First-principles data

AgNi2Ga (P4/mmm) by HSE06 hybrid DFT -> volume of the conventional unit cell 51.66 Å³, number of atoms in the cell 4
IrGe4 (P3121) by r2SCAN meta-GGA -> cell volume 262.7 Å³, number of formula units Z 3
AlIn2N3 (I-4m2) by r2SCAN meta-GGA -> unit-cell volume (Z = 2) 164.3 Å³, volume per atom 13.69 Å³
Al2CNTi4 (P-3m1) by r2SCAN meta-GGA -> volume of the conventional unit cell 107.6 Å³, number of atoms in the cell 8
AlS2Tl (I-4m2) by OFR2 -> unit-cell volume 180.4 Å³, number of atoms in the cell 8, volume per atom 22.55 Å³
anti-CdI2-type Ti2O (P-3m1) by r2SCAN+rVV10 -> unit cell volume (3 atoms) 36.06 Å³
HfIr2Ta (Pm) by r2SCAN+SOC -> volume of the unit cell 68.26 Å³, number of atoms in the cell 4
V2FeW (P4/mmm) by HSE06 hybrid DFT -> cell volume (4 atoms) 51.99 Å³
In3Li6Sn (P21/m) by r2SCAN meta-GGA -> unit cell volume 384.8 Å³, number of formula units Z 2
Hg3STe2 (C2) by DFT (PBEsol) -> volume of the conventional unit cell (12 atoms) 336.5 Å³
AgCaF4 (I4/mcm) by r2SCAN meta-GGA -> volume of the conventional unit cell 328.1 Å³, number of atoms in the cell 24
HfPt6Y (P4/mmm) by MACE-MPA-0 (machine-learned potential) -> unit cell volume (8 atoms) 136.3 Å³
AgLi5O3 (C2/m) by r2SCAN meta-GGA -> unit cell volume 350.3 Å³, number of formula units Z 4
Rh5S8Tl (P-1) by r2SCAN meta-GGA -> unit-cell volume 527.0 Å³, number of formula units Z 2, volume per atom 18.82 Å³
TiSn2O6 (P-31m) by vdW-DF3-opt1 -> unit cell volume (9 atoms) 102.2 Å³
Cd4Hg2S3Te3 (Cm) by r2SCAN meta-GGA -> unit cell volume 726.4 Å³, number of formula units Z 2